WC predicts that hexagonal AuCuGa2O4 [P-6m2] has a unit cell volume of 92.72 Å³ and a number of formula units Z of 1. r2SCAN+U+rVV10 predicts that CsTi2ICl4 [C2/m] has a unit cell volume (16 atoms) of 483.0 Å³. r2SCAN meta-GGA predicts that orthorhombic Ga7N3P3As [Imm2] has a volume of the unit cell of 457.0 Å³ and a number of atoms in the cell of 28. r2SCAN meta-GGA gives tetragonal LaCa [P4/mmm] a unit cell volume (2 atoms) of 80.25 Å³. r2SCAN meta-GGA gives orthorhombic BaSO4 [Pnma] a unit cell volume (Z = 4) of 348.5 Å³. DFT (PBEsol) gives monoclinic HfVO4 [C2/m] a unit cell volume (24 atoms) of 307.0 Å³. DFT (PBEsol) predicts that Tl2Ga2SeTe3 [Fmm2] has a conventional cell volume of 908.9 Å³ and a number of formula units Z of 4. PET-OMAD-S (machine-learned potential) predicts that cubic MgPb3Se4 [Pm-3m] has a unit cell volume (Z = 1) of 214.5 Å³. DFT (PBE) gives Ti3MoSi4 [Pm] a unit cell volume of 117.7 Å³, a number of atoms in the cell of 8 and a volume per atom of 14.71 Å³. r2SCAN meta-GGA predicts that Ti2RhAl3 [P3m1] has a unit cell volume of 95.08 Å³ and a number of atoms in the cell of 6. r2SCAN meta-GGA gives monoclinic Ba2Zn2ClF7 [P21/m] a conventional cell volume of 379.4 Å³, a number of atoms in the cell of 24 and a volume per atom of 15.81 Å³. DFT (PBEsol) predicts that trigonal NiAgCu2Al6 [P3m1] has a cell volume V (10 atoms) of 148.9 Å³. r2SCAN meta-GGA predicts that Ti6NbIn [Pm-3] has a unit cell volume of 143.3 Å³, a number of formula units Z of 1 and a volume per atom of 17.91 Å³. rVV10 gives monoclinic Hf3TeS2H3Br3 [Cm] a cell volume of 470.7 Å³ and a number of atoms in the cell of 24. vdW-DF2 gives orthorhombic SbSBr [Pnma] a cell volume of 370.0 Å³ and a number of atoms in the cell of 12. DFT (PBEsol) predicts that A15 Mo3Ir has a volume of the conventional unit cell of 120.6 Å³ and a number of atoms in the cell of 8. r2SCAN meta-GGA predicts that orthorhombic BaIn2Te4 [Cccm] has a cell volume V (Z = 4) of 1093 Å³ and a volume per atom of 39.04 Å³. HSE06+D3 predicts that triclinic C30H10O2N10S12 [P-1] has a unit-cell volume of 823.0 Å³, a number of atoms in the cell of 64 and a volume per atom of 12.86 Å³. PET-OMAD-S (machine-learned potential) predicts that trigonal GaBSb2 [P3m1] has a unit cell volume (Z = 2) of 181.7 Å³ and a volume per atom of 22.71 Å³. DFT (PBEsol) predicts that trigonal Ni2CuMg3 [P-3m1] has a volume of the unit cell (Z = 1) of 84.52 Å³ and a volume per atom of 14.09 Å³. r2SCAN meta-GGA gives monoclinic Cd7CoCr22S40 [C2] a cell volume (Z = 2) of 2654 Å³ and a volume per atom of 18.96 Å³. DFT (PBEsol) predicts that tetragonal Fe2CoNi [I4/mmm] has a volume of the conventional unit cell of 86.05 Å³, a number of atoms in the cell of 8 and a volume per atom of 10.76 Å³. r2SCAN meta-GGA gives monoclinic LiBaPuO5 [C2/c] a cell volume V of 508.5 Å³, a number of atoms in the cell of 32 and a volume per atom of 15.89 Å³. DFT (PBEsol) gives Cd2SiGeP3As [P1] a cell volume of 177.8 Å³ and a number of formula units Z of 1.